Computed values

Within PBEsol, lead oxide (PbO2) (space group Pnnm) (at 3 GPa) is found to have a minimum optical phonon frequency ω_min at the Γ point (imaginary modes negative) of 86.70 cm-1.
Zr4RuCu (space group Cmmm) was studied in HISS, where its minimum optical phonon frequency ω_min at the Γ point (imaginary modes negative) equals 114.3 cm-1.
Within PET-OMat-S+D3(BJ) (machine-learned potential), In3AlP3Sb (space group Pmm2) (+3% biaxial strain in the (100) plane, other dimensions held) is found to have a minimum optical phonon frequency ω_min at the Γ point (imaginary modes negative) of 60.36 cm-1.
Within HISS, CrCu7 (space group Fm-3m) is found to have a minimum optical phonon frequency ω_min at the Γ point (imaginary modes negative) of 95.23 cm-1.
ordered Cd0.75Hg0.25Te (space group R3m) was studied in LDA, where its minimum optical phonon frequency ω_min at the Γ point (imaginary modes negative) equals 20.41 cm-1.
Within HSE06, intermetallic LaZnCu4 (space group F-43m) is found to have a minimum optical phonon frequency ω_min at the Γ point (imaginary modes negative) of 93.36 cm-1.
intermetallic ScSn (space group Cmcm) was studied in HSE06, where its minimum optical phonon frequency ω_min at the Γ point (imaginary modes negative) equals 71.13 cm-1.
intermetallic VCr2 (space group I4/mmm) was studied in MACE-MPA-0 (machine-learned potential), where its minimum optical phonon frequency ω_min at the Γ point (imaginary modes negative) equals 234.9 cm-1.
Within r²SCAN, zinc indium oxide (Zn3In2O6) (space group R3m) (-1.5% biaxial strain in the (0001) plane) is found to have a minimum optical phonon frequency ω_min at the Γ point (imaginary modes negative) of 52.34 cm-1.
Within PET-OMat-S (machine-learned potential), BeO2 (space group Pa-3) is found to have a minimum optical phonon frequency ω_min at the Γ point (imaginary modes negative) of 333.8 cm-1, an average lattice thermal conductivity at room temperature of 12.29 W/(m·K) and a direction-averaged lattice contribution to the thermal conductivity at room temperature with every element isotopically pure of 12.29 W/(m·K).
Within MACE-MPA-0 (machine-learned potential), ordered Mg0.625Cd0.125Zn0.25O (space group P4/mmm) is found to have a minimum optical phonon frequency ω_min at the Γ point (imaginary modes negative) of 70.17 cm-1.
Within PET-OMat-S (machine-learned potential), GaB2N2P (space group I-4m2) (+1.2% biaxial strain in the (001) plane) is found to have a minimum optical phonon frequency ω_min at the Γ point (imaginary modes negative) of 217.9 cm-1.
K3Zn2F7 (space group I4/mmm) (+2.4% biaxial strain in the (100) plane, other dimensions held) was studied in r²SCAN, where its minimum optical phonon frequency ω_min at the Γ point (imaginary modes negative) equals 64.13 cm-1, its direction-averaged optical dielectric constant equals 2.135 and its directionally averaged long-wavelength refractive index equals 1.461.
orthorhombic Cd2SnO4 (+2.4% shear strain between [001] and [010]) was studied in CHGNet 0.3.0+D3(BJ) (machine-learned potential), where its minimum optical phonon frequency ω_min at the Γ point (imaginary modes negative) equals 57.96 cm-1.
zirconium indium nitride (Zr2InN) (space group R3m) was studied in MACE-MPA-0 (machine-learned potential), where its minimum optical phonon frequency ω_min at the Γ point (imaginary modes negative) equals 79.15 cm-1.
ordered RhIn0.2Al0.8 (space group P4/mmm) was studied in PBEsol, where its minimum optical phonon frequency ω_min at the Γ point (imaginary modes negative) equals 67.83 cm-1, its 300 K lattice-scattering resistivity in the basal plane equals 6.136 μΩ cm, its phonon-limited electrical resistivity ρc at room temperature equals 6.895 μΩ cm, its electron-phonon coupling strength λ equals 0.149 and its mean free path of electrons at room temperature equals 37.42 nm.
Sn5SSe3Te (space group R3m) was studied in r²SCAN, where its minimum optical phonon frequency ω_min at the Γ point (imaginary modes negative) equals 31.08 cm-1.
Within HSE06, hafnium zirconium nitride (Hf2ZrN) (space group Cmmm) (-1.2% uniaxial strain along [010]) is found to have a minimum optical phonon frequency ω_min at the Γ point (imaginary modes negative) of 121.4 cm-1.
Within PET-OMat-S+D3(BJ) (machine-learned potential), NbOCl2Br (space group C2/m) (at 4 GPa) is found to have a minimum optical phonon frequency ω_min at the Γ point (imaginary modes negative) of -39.29 cm-1.
Within GFN1-xTB (tight binding), ordered Ge0.625Si0.375 (space group R3m) (+2.4% uniaxial strain along [11-20], other dimensions held) is found to have a minimum optical phonon frequency ω_min at the Γ point (imaginary modes negative) of 49.40 cm-1.
ordered TiSnTe1.5S0.5Se2 (space group P1) (+3.6% shear strain between [010] and [001]) was studied in HSE06, where its minimum optical phonon frequency ω_min at the Γ point (imaginary modes negative) equals 29.63 cm-1.
Within SevenNet-l3i5 (machine-learned potential), intermetallic CoNiAgIr (space group Pmm2) (+0.5% uniaxial strain along [010]) is found to have a minimum optical phonon frequency ω_min at the Γ point (imaginary modes negative) of 64.73 cm-1.
Within BEEF-vdW, Ag2WS4 (space group I-42m) (on the lattice of Ag2WSe4) (remark: doubtful: it relaxed to a cell whose proportions differ from the given one's by over 8%) is found to have a minimum optical phonon frequency ω_min at the Γ point (imaginary modes negative) of 36.16 cm-1.
BaSrInAsO6 (space group F-43m) was studied in r²SCAN, where its minimum optical phonon frequency ω_min at the Γ point (imaginary modes negative) equals -65.05 cm-1 and its refractive index difference ne − no equals 0.000.